Formula	Theory	Ce(III) 5d level depth below E_C (est.) [eV]
Gd3Ga5O12 garnet	r2SCAN+U, at the ground state's structure	-0.26